Simulation summary

L12 Fe3Pt in Pm-3m
functional: LDA
net magnetization: 1.96 μ_B/atom
expt.: saturation moment per atom 2.2 μB (Cu3Au (L1_2) type, ordered, extrapolated to 0 K, magnetization)

GaAuCuMn in F-43m, cubic
functional: r2SCAN
partial DOS of Mn 3d states at EF per eV and Mn atom: 0.45
partial DOS of Cu 3d states at EF per eV and Cu atom: 0.094
partial DOS of Au 5d states at EF per eV and Au atom: 0.087
partial DOS of Ga 4s states at EF per eV and Ga atom: 0.073
partial DOS of Ga 4p states at EF per eV and Ga atom: 0.35

TiMn5O12 in Cmmm, orthorhombic
functional: HSE06
theoretical density: 5.11 g/cm³
E_compound − E_competing phases: 15 meV per atom

MgHgSn2P4 in I-4
functional: r2SCAN+rVV10 and r2SCAN
frequency of the strongest Raman-active phonon: 298 cm⁻¹
% of total integrated Raman intensity in the dominant peak: 33
absolute Raman efficiency of the dominant peak: 3800 ×10⁻⁹ per cm per sr
combined scattering efficiency of all Raman-active modes: 12000 ×10⁻⁹ per cm per sr
mean optical dielectric constant: 10.48

In2SmKI6 in R3, rhombohedral
functional: r2SCAN+rVV10
remark: 4f levels left out
energy above the convex hull: 63 meV per atom
theoretical density: 4.35 g/cm³
formation energy per atom including spin-orbit coupling: -1.130 eV/atom

PtLa3O7 in Cmcm, orthorhombic
functional: r2SCAN
partial DOS of La 5d states at EF per eV and La atom: 0.052
partial DOS of La 4f states at EF per eV and La atom: 0.020
partial DOS of Pt 5d states at EF per eV and Pt atom: 1.43
partial DOS of O 2p states at EF per eV and O atom: 0.37

CoGd2SiI2 in P3m1, trigonal
functional: r2SCAN+rVV10
Gd-site μ_spin magnitude (incl. SOC): 7.11 μB
Co-site μ_spin magnitude (incl. SOC): 1.08 μB
total spin moment (SOC included): 13.65 μB per formula unit

PbHgCd4O10B2(110) surface in Pnma, orthorhombic
functional: r2SCAN
surface energy: 0.66 J m-2